DFT results

Within DFT-r2SCAN, monoclinic TiCrO3 (Cc) (transition: Curie) is found to have an energy of disordered spins above the order of 115 meV per spin, a share of their size that disordered spins keep of 104 % and a change of pressure as the spins disorder of 1.9 GPa.